DFT results

We ran HSE06 on Li2S5O16 (space group C2/c) and found that its calculated least direct gap is 6.93 eV and its calculated band gap with spin-orbit coupling is 6.92 eV. When Zr3Ba4O10 (space group I4/mmm, #139) is calculated with rigid-ion Morse (force field), the elastic constant C44 is 45.71 GPa, the Poisson's ratio (Hill average) is 0.278, the longitudinal speed of sound in a polycrystal is 6.274 km/s, the transverse speed of sound in a polycrystal is 3.477 km/s and the elastic Debye temperature is 460.4 K. When AgTlRbI3 (space group P21/m, #11) is calculated with r²SCAN+rVV10, the band centre from the valence band top (filled shells, Ag 4d) is -2.88 eV, the electrons per atom (filled shells, I 5p) is 5.5 and the band centre from the valence band top (filled shells, I 5p) is -1.25 eV. When Al5PtNiBa (space group Imm2, #44) is calculated with r2SCAN, the states at Fermi level with spin-orbit coupling is 0.28 per eV per atom. When Re2CoO8 (space group P-3m1, #164) is calculated with HSE06, the calculated layer band gap is 4.01 eV. We ran HSE06+BSE on LiNaSeO4 (space group I-4, #82) and found that its binding energy of the lowest direct exciton is 3.007 eV, its energy of the lowest bright exciton is 4.856 eV and its refractive index at 589 nm with excitons is 1.621. When VTi2AlO6 (space group P1, #1) is calculated with r²SCAN+U, the gap slope with pressure is -6.2 meV/GPa, the calculated gap slope with log volume is 1.34 eV, the calculated least direct gap slope with log volume is 0.96 eV, the log moment slope with log volume is 0.51 and the hydrostatic bulk modulus is 215 GPa. We ran r²SCAN+rVV10 on ordered In0.5Al0.5Sb (space group P-4m2, #115) and found that its density is 5.04 g/cm³, its energy above competing phases is 8 meV/atom and its cohesive energy is 3.21 eV/atom. When Ni2Co3O8 (space group P-1) is calculated with r²SCAN+U, the vibrational free energy (50 K) is 80 meV/atom, the vibrational free energy (100 K) is 79 meV/atom, the vibrational free energy (200 K) is 74 meV/atom, the vibrational free energy (298 K) is 63 meV/atom, the vibrational free energy (600 K) is -4 meV/atom and the vibrational free energy (1000 K) is -148 meV/atom. We ran r²SCAN+U+rVV10 on CrCs3Br6 (space group P21/c, #14) and found that its energy above hull is 56 meV/atom and its density is 4.02 g/cm³. We ran r2SCAN on FeNiIr2 (space group I4/mmm) and found that its interband ε2 (3 eV) is 16 and its interband ε2 (5 eV) is 7.1. We ran r2SCAN on Sn6Rh4Ba (space group I-42m, #121) and found that its interband ε2 (3 eV) is 16 and its interband ε2 (5 eV) is 9.2. When the (100) surface of NaAlTe2 (space group I4/mcm) (ending in Te over NaAl, from the bulk band edges) is calculated with HSE06, the surface ionization energy is 6.00 eV. Experimentally, CrB2 (P6/mmm) has a band gap of 0 eV (a metal, no gap). We ran r²SCAN+DMFT at 600 K with a fixed double counting, paramagnetic on chromium diboride (space group I41/amd, #141) (double counting: fixed, bands: r2scan, kelvin: 600) and found that its paramagnet's gap by DMFT is 0.0 eV, its paramagnet's largest lasting local moment along one axis by DMFT is 0.78 μB and its largest instantaneous local moment along one axis by DMFT is 2.06 μB. When the (111) Co4TiMg surface (space group F-43m, #216) (top layer a half-occupied layer of Mg, then 3 Co) is calculated with r2SCAN, the work function is 3.72 eV. When Ni9VTi2 (space group P4/mmm, #123) is calculated with r2SCAN, the permittivity at 633 nm (ε1) is 2.4 and the permittivity at 633 nm (ε2) is 52.